First-principles data

C₅H₈N₄O₄ (Cc) (at 2 GPa) was studied in r²SCAN+D4, where its electron effective mass equals 3.50 mₑ.
Within DFT (r2SCAN), M'-type yttrium tantalate is found to have an electron effective mass of 1.90 mₑ.
Within DFT (r2SCAN), In₃GaAlN₅ (R3m) is found to have an electron effective mass of 0.08 mₑ.
Within r²SCAN+U, chiolite-type Na₅Cr₃F₁₄ is found to have an electron effective mass of 2.80 mₑ.
HgGaBr₄ (P-1) was studied in HSE06+D3(BJ), where its electron effective mass equals 1.01 mₑ.
CdSn₂F₆·6H₂O (P-1) was studied in r²SCAN+rVV10, where its electron effective mass equals 0.95 mₑ.
Li₃CaCrN₃ (R-3) was studied in DFT (r2SCAN), where its electron effective mass equals 4.20 mₑ.
orthoferrite EuFeO₃ (Pnma) was studied in r²SCAN+U, where its electron effective mass equals 9.80 mₑ.
KAgZn₃S₃O (Cm) was studied in DFT-PBEsol, where its electron effective mass equals 0.23 mₑ.
Within r²SCAN+U, Li4CoPdO6 (C2) is found to have an electron effective mass of 18.00 mₑ.
Ca₃SnTe₄ (Cmmm) was studied in r²SCAN+rVV10, where its electron effective mass equals 0.41 mₑ.
Within DFT (r2SCAN), Hf₂ON₂ (P2/c) is found to have an electron effective mass of 1.30 mₑ.
Within AM05, Ga₂Te₅ (digallium pentatelluride) (I4/m) ([001], [100] shear strain component = +2.25%) (remark: doubtful) is found to have an electron effective mass of 0.16 mₑ.
Within DFT (r2SCAN), SnMg7S6Se2 (P3m1) is found to have an electron effective mass of 1.16 mₑ.
Within r²SCAN+rVV10, K2Ag2TiS4 (C222) is found to have an electron effective mass of 0.98 mₑ.
Within HLE17, InAlSe₃ (Cmc2₁) is found to have an electron effective mass of 0.26 mₑ.
CsCaScF₆ (Imma) was studied in DFT (r2SCAN), where its electron effective mass equals 3.90 mₑ.
Tl2PbTcCl8 (P-1) was studied in r²SCAN+rVV10, where its electron effective mass equals 49.00 mₑ.
Within DFT (r2SCAN), TlAuSe (Cmcm) is found to have an electron effective mass of 0.28 mₑ.
Ce3PuN6 (P-1) was studied in DFT (r2SCAN), where its electron effective mass equals 18.00 mₑ.
Within r²SCAN+D3(BJ), AgCN (silver cyanide) (P6mm) (remark: doubtful: it relaxed to a cell whose proportions differ from the given one's by over 8%) is found to have an electron effective mass of 0.35 mₑ.
NaCrHfS₄ (P2/m) was studied in DFT (r2SCAN), where its electron effective mass equals 0.76 mₑ.
Within r²SCAN+rVV10, Cs₂KMoF₆ (Fm-3m) (remark: doubtful) is found to have an electron effective mass of 4.10 mₑ.
LiNbIrIn (F-43m) was studied in hybrid DFT (HSE06), where its electron effective mass equals 0.36 mₑ.